DFT results

Sr2ErNbO6 (P21/c), temperature: 300 | Boltzmann equation in r2SCAN | average κL (r2SCAN, 300 K): 2.97 W m-1 K-1 | smallest principal value of the lattice thermal conductivity tensor at room temperature from the Boltzmann transport equation with r²SCAN: 2.90 W m-1 K-1 | lattice thermal conductivity anisotropy ratio κ_max/κ_min at room temperature (BTE, r2SCAN): 1.07 | average phonon linewidth-to-frequency ratio at room temperature from the Boltzmann transport equation with r2SCAN: 3.30 % | off-diagonal share of the lattice thermal conductivity at room temperature from r2SCAN Boltzmann transport: 16.00 %
Lu₃YO₆ (Ia3̄, cubic), temperature: 300 | Boltzmann equation in r2SCAN | average κL (r2SCAN, 300 K): 12.7 W m-1 K-1 | smallest principal value of the lattice thermal conductivity tensor at room temperature from the Boltzmann transport equation with r²SCAN: 12.72 W m-1 K-1 | lattice thermal conductivity anisotropy ratio κ_max/κ_min at room temperature (BTE, r2SCAN): 1.00 | average phonon linewidth-to-frequency ratio at room temperature from the Boltzmann transport equation with r2SCAN: 1.30 % | off-diagonal share of the lattice thermal conductivity at room temperature from r2SCAN Boltzmann transport: 6.00 %
ZnBe2Te3 (Imm2), temperature: 300 | Boltzmann equation in r2SCAN | average κL (r2SCAN, 300 K): 20.7 W m-1 K-1 | smallest principal value of the lattice thermal conductivity tensor at room temperature from the Boltzmann transport equation with r²SCAN: 18.23 W m-1 K-1 | lattice thermal conductivity anisotropy ratio κ_max/κ_min at room temperature (BTE, r2SCAN): 1.33 | average phonon linewidth-to-frequency ratio at room temperature from the Boltzmann transport equation with r2SCAN: 0.56 % | off-diagonal share of the lattice thermal conductivity at room temperature from r2SCAN Boltzmann transport: 0.34 %
SiPN₃ (Cc, monoclinic), temperature: 300 | Boltzmann equation in r2SCAN | average κL (r2SCAN, 300 K): 109.6 W m-1 K-1 | smallest principal value of the lattice thermal conductivity tensor at room temperature from the Boltzmann transport equation with r²SCAN: 101.72 W m-1 K-1 | lattice thermal conductivity anisotropy ratio κ_max/κ_min at room temperature (BTE, r2SCAN): 1.18 | average phonon linewidth-to-frequency ratio at room temperature from the Boltzmann transport equation with r2SCAN: 0.33 % | off-diagonal share of the lattice thermal conductivity at room temperature from r2SCAN Boltzmann transport: 0.13 %